Computed values

| Formula | Symmetry | Method | Result |
|---|---|---|---|
| Bi2O2S | P-3m1 | LAK | conventional cell volume 95.90 Å³; number of atoms in the cell 5 |
| La2Cu2O5 | Pbam | MACE-MPA-0 (machine-learned potential) | conventional cell volume (18 atoms) 227.2 Å³ |
| SrCaTe4 | P4/nbm | DFT-r2SCAN | conventional cell volume 401.2 Å³; number of formula units Z 2 |
| Mg2AlSbN4 | Pmn21 | DFT-r2SCAN | conventional cell volume (16 atoms) 200.4 Å³; volume per atom 12.52 Å³ |